Task: estimate the r2SCAN+rVV10 result for K2CoSe2 [Ibam, orthorhombic].
Answer: electric field gradient (EFG) Vzz at potassium nuclei -1.07 ×10²¹ V/m², EFG asymmetry parameter η at the K site 0.56, magnitude of the K quadrupole coupling constant 1.57 MHz, highest K NQR frequency 0.823 MHz, electric field gradient (EFG) Vzz at cobalt nuclei -1.16 ×10²¹ V/m² and EFG asymmetry parameter η at the Co site 0.94

Q: What does r2SCAN give for Li4Tm3ScSe8 [R-3m, rhombohedral]?
A: The E above hull is 4 meV per atom and the density is 5.72 g/cm3.

Q: What does r2SCAN give for TlInAs2O7 [P-1, triclinic]?
A: The occupation n_6s per Tl atom is 1.9, the thallium 6s band centre (filled states only, valence band top at zero) is -1.95 eV, the occupation n_6p per Tl atom is 0.4, the thallium 6p band centre (filled states only, valence band top at zero) is -2.27 eV, the occupation n_5s per In atom is 0.5 and the indium 5s band centre (filled states only, valence band top at zero) is -5.69 eV.

Q: What does PBEsol + spin-orbit coupling give for PtSi [I4/mcm]?
A: The maximum phonon energy is 57 meV.

Task: estimate the PBE0 result for the Ti_Hf-V_O associate in zircon-type HfSiO4.
Answer: binding energy of the complex for Ti_Hf[0] + V_O[2+] ⇌ (Ti_Hf-V_O)[2+] (positive = bound) 0.46 eV, binding energy of the complex for Ti_Hf[0] + V_O[1+] ⇌ (Ti_Hf-V_O)[1+] (positive = bound) 1.14 eV, binding energy of the complex for Ti_Hf[0] + V_O[0] ⇌ (Ti_Hf-V_O)[0] (positive = bound) 0.40 eV, binding energy of the complex for Ti_Hf[1−] + V_O[0] ⇌ (Ti_Hf-V_O)[1−] (positive = bound) 0.27 eV and binding energy of the complex for Ti_Hf[2−] + V_O[0] ⇌ (Ti_Hf-V_O)[2−] (positive = bound) 0.91 eV

Q: What does PET-OMAD-S (machine-learned potential) give for NbTiSi4 [C2/m, monoclinic] (remark: without LO-TO splitting)?
A: The highest optical phonon frequency at Γ is 328 1/cm.

Q: What does r2SCAN give for LaCr2Al20 [Fd-3m]?
A: The net magnetization is 0.14 μ_B/atom.

Task: estimate the r2SCAN result for ZrMn4In [F-43m] (spins tetrahedral) (remark: doubtful).
Answer: relative total energy (ferromagnetic start = 0) 38.91 meV per Mn atom